DFT results

## Zn2InSb2 (zinc indium antimonide) (space group I4/mmm)
PET-OMAD-S (machine-learned potential) results
volume of the conventional unit cell (10 atoms): 237.0 Å³

## V6CrRu intermetallic (space group Cmmm)
r²SCAN results
volume of the conventional unit cell (Z = 2): 206.8 Å³

## Ta5WN6 (tantalum tungsten nitride) (space group Pmm2)
PET-OMAD-S (machine-learned potential) results
volume of the conventional unit cell: 126.5 Å³
number of atoms in the cell: 12

## TlCdHfF7 (thallium cadmium hafnium fluoride) (space group Cmcm)
r²SCAN results
volume of the conventional unit cell (Z = 4): 639.6 Å³

## Zr12Co4As13 (zirconium cobalt arsenide) (space group P-3m1)
r²SCAN results
volume of the conventional unit cell (Z = 1): 548.1 Å³

## rock-salt germanium telluride
GGA-PBEsol results
volume of the conventional unit cell (Z = 4): 205.2 Å³

## TlBiSe2 (space group R-3m)
LDA results
volume of the conventional unit cell (hexagonal axes): 331.2 Å³
number of formula units Z: 3

## SnGeSe2 (space group R-3m)
LDA results
volume of the conventional unit cell (hexagonal axes): 288.7 Å³
number of formula units Z: 3

## Pt6Cu3H (platinum copper hydride) (space group Pmmn)
r²SCAN results
volume of the conventional unit cell (20 atoms): 263.2 Å³

## La2ScAlO6 (lanthanum scandium aluminum oxide) (space group Fm-3m)
MACE-MPA-0 (machine-learned potential) results
volume of the conventional unit cell (40 atoms): 485.2 Å³

## ZrSiC2 (space group Pmc21)
GGA-PBE results
volume of the conventional unit cell: 104.1 Å³
number of atoms in the cell: 8

## NiAs-type magnesium polonide
r²SCAN results
volume of the conventional unit cell (Z = 2): 115.5 Å³

## AcNi2Sn2 intermetallic (space group I4/mmm)
r²SCAN results
volume of the conventional unit cell (Z = 2): 218.6 Å³

## VAu intermetallic (space group P21/m)
PBEsol+D3(BJ)-ATM results
volume of the conventional unit cell: 58.95 Å³
number of atoms in the cell: 4

## Ba2LaRuO6 (space group R-3)
GGA-PBEsol results
volume of the conventional unit cell (hexagonal axes): 462.2 Å³
number of formula units Z: 3
volume per atom: 15.41 Å³

## GaCrO3 (gallium chromium oxide) (space group C2/m)
r²SCAN results
volume of the conventional unit cell: 210.8 Å³
number of atoms in the cell: 20

## TbMgNi intermetallic (space group Cmcm)
r²SCAN results
volume of the conventional unit cell (Z = 4): 253.8 Å³

## rhombohedral Bi (space group R-3m)
PET-MAD-S 1.6 (machine-learned potential) results
volume of the conventional unit cell (hexagonal axes, 6 atoms): 220.8 Å³

## LiAgAl2Te2Se2 (space group C2)
PET-OMat-S (machine-learned potential) results
volume of the conventional unit cell: 437.0 Å³
number of formula units Z: 2

## Sc8S5O7 (space group C2)
GGA-PBEsol results
volume of the conventional unit cell: 632.1 Å³
number of atoms in the cell: 40

## MoAg6 (space group Fm-3m)
GGA-PBEsol results
volume of the conventional unit cell (Z = 4): 521.6 Å³
volume per atom: 18.63 Å³

## ordered In0.25Ga0.75P0.75Sb0.25 (space group P3m1)
r2SCAN+rVV10+SOC results
volume of the conventional unit cell: 187.3 Å³
number of atoms in the cell: 8

## Zn5S4Se (space group R3m)
MACE-MPA-0 (machine-learned potential) results
volume of the conventional unit cell (hexagonal axes): 626.4 Å³
number of formula units Z: 3

## Si2GeSn (space group P3m1)
PW91 results
volume of the conventional unit cell: 100.4 Å³
number of formula units Z: 1